KCaAsTe3 (space group P21/c) by r2SCAN+rVV10 => magnetic moment 0.00 μB per formula unit
TiSnF6 (space group R-3) by r2SCAN+U => total magnetization per formula unit 0.00 Bohr magnetons